formula & space group & functional & remark & result \\
\hline
CoBa$_{2}$N & I4/mcm & DFT-r2SCAN & - & net moment 0.00 μB per formula unit \\
CrRh2Se4 & C2/m & DFT-r2SCAN & - & total magnetic moment 0.00 μB/formula unit \\
Os$_{2}$Cd$_{2}$O$_{7}$ & Fd$\bar{3}$m & DFT-HSE06 & - & magnetic moment per formula unit 0.00 μB \\
SnCo$_{2}$U$_{2}$ & P4/mbm & rVV10 & - & total spin moment per formula unit 1.75 μB \\
Na2PuO4 & Pbam, #55 & DFT-r2SCAN & - & magnetic moment 2.00 μB per formula unit \\
Ru$_{8}$VTi$_{2}$ScGe$_{3}$As & P4/mmm & DFT-r2SCAN & - & net moment 0.00 μB per formula unit \\
SnMn$_{4}$Sb$_{3}$ & P$\bar{6}$m2 & DFT-r2SCAN & - & magnetic moment per formula unit 14.45 μB \\
KPd3Si & Pm-3m & r2SCAN+rVV10 & - & net magnetic moment 0.00 μB/formula unit \\
Ga$_{4}$CuCo$_{3}$ & R3 & r2SCAN+rVV10 & - & net magnetic moment 2.44 μB/formula unit \\
Al$_{2}$Fe$_{3}$Nb & C2/m & DFT-r2SCAN & - & net magnetic moment 0.00 μB per formula unit \\
rhodochrosite (MnCO3) & R-3c & vdW-DF2 & in its own antiferromagnetic order & total magnetic moment 0.00 μB/formula unit \\
TcMo$_{3}$W$_{5}$Sb & Cmcm & r2SCAN+rVV10 & - & total spin moment 0.00 μB/formula unit \\